Calculated properties

Calculations on Fe<sub>3</sub>Mn<sub>2</sub>Ge (space group P6<sub>3</sub>/mmc, hexagonal) with DFT (r2SCAN) yield a cell volume (Z = 2) of 158.9 Å³.
With HISS, we obtain for PdPtFe<sub>2</sub> (space group P4/mmm, tetragonal) (remark: doubtful: it relaxed to a cell whose proportions differ from the given one's by over 8%) a unit-cell volume (4 atoms) of 59.00 Å³.
Calculations on Rh<sub>2</sub>AlSc (space group Fm-3m, cubic) with MS2 yield a cell volume of 237.5 Å³ and a number of formula units Z of 4.
Calculations on Cu3Au-type SnPt<sub>3</sub> with PET-OMat-S (machine-learned potential) yield a unit-cell volume of 66.89 Å³ and a number of formula units Z of 1.
Calculations on α-bismuth oxide with DFT (r2SCAN) yield a volume of the unit cell of 334.0 Å³ and a number of formula units Z of 4.
With DFT (r2SCAN), we obtain for RhIrW<sub>2</sub> (space group I4/mmm, tetragonal) a unit cell volume of 118.0 Å³ and a number of atoms in the cell of 8.
With DFT (r2SCAN), we obtain for B4SbAs3 (space group P-43m) a cell volume (8 atoms) of 118.3 Å³.
With DFT (PBEsol), we obtain for TiMo5NiPt (space group Pmm2) a cell volume (8 atoms) of 117.8 Å³ and a volume per atom of 14.73 Å³.
With DFT (PBEsol), we obtain for Hf2TiWNi2Si6 (space group Cm) a volume of the unit cell (24 atoms) of 349.0 Å³.
With SevenNet-l3i5 (machine-learned potential), we obtain for Y2In2S (space group R-3m) a unit-cell volume (hexagonal axes, 15 atoms) of 385.1 Å³.
With DFT (PBEsol), we obtain for Al<sub>2</sub>Ga<sub>3</sub>In<sub>2</sub>N<sub>7</sub> (space group R3m, rhombohedral) a unit cell volume (hexagonal axes) of 513.4 Å³ and a number of formula units Z of 3.
With DFT (PBE), we obtain for SnRhDy (space group P-62m, hexagonal) a volume of the unit cell (Z = 3) of 190.7 Å³.